Simulation summary

We ran DD-RSH-CAM on N vacancy in wurtsalt ZnZrN2 (space group P3m1) (site 1c at 2/3 1/3 0.19) (remark: further charges may be stable) and found that its E(−/0) - E_VBM is 2.94 eV, its E_CBM - E(−/0) is 0.45 eV, its E(2−/−) - E_VBM is 3.19 eV, its E_CBM - E(2−/−) is 0.20 eV, its E(3−/2−) - E_VBM is 3.20 eV and its E_CBM - E(3−/2−) is 0.19 eV.
When CaPtSn₃ (space group I4mm) is calculated with r2SCAN, the calculated band-gap energy is 0.00 eV.
We ran r2SCAN with HSE06 band edges on a Ge dopant on a P site in trilithium heptaphosphide (Li₃P₇) (space group P2₁2₁2₁) (site 4a at 0.03 0.94 0.57, in the growth that favours it most) (remark: further charges may be stable) and found that its E_form (EF at midgap) is 0.55 eV.
When a pair made of a Hf dopant on an Al site and an Y dopant on an Al site in wurtzite aluminum nitride (space group P6₃mc) is calculated with r2SCAN, the minimum computed energy of the pair at 4.37 Å relative to the pair at its shortest separation (total charge +1) is 0.00 eV.
We ran r2SCAN with HSE06 band edges on a Cl dopant on an O site in cesium sulfate (Cs₂SO₄) (space group Pnma) (site 4c at 0.44 0.25 0.59) and found that its E(0/+) - E_VBM is 3.09 eV, its E_CBM - E(0/+) is 3.93 eV, its E(−/0) - E_VBM is 3.61 eV and its E_CBM - E(−/0) is 3.41 eV.
We ran r2SCAN+U on CoGa(BO₃)₂ (space group R3̄) and found that its formation energy relative to the convex hull is 29 meV per atom and its theoretical density is 4.98 g cm⁻³.
When the IrCuO₄(110) surface (space group I4₁md) (8.8 Å film) is calculated with PBEsol, the work function φ is 6.48 eV.
We ran r2SCAN+SOC on Fe7Co (space group C2/m) and found that its mL(Co) with the spin axis along [0.15 0 1] is 0.064 Bohr magnetons.
When AlB₂N₂As (space group P3m1) is calculated with rSCAN, the average volume per atom is 10.0 Å³/atom.
We ran r2SCAN on Y₄RhIn (space group F4̄3m) and found that its absorption cross section per unit volume of a small sphere in water from 400 to 700 nm is 16 μm²/μm³ and its absorption cross section per unit volume of a small sphere in water from 700 to 1350 nm is 6.1 μm²/μm³.
When Ta₄MoAs₄ (space group I4/m) is calculated with r2SCAN, the average net Bader charge per Ta atom is 1.10 e, the average net Bader charge per Mo atom is -0.04 e and the average net Bader charge per As atom is -1.09 e.
We ran PBEsol on CaIn₂SiO₆ (space group Cc) (at 6 GPa) and found that its average volume per atom is 12.3 Å³/atom.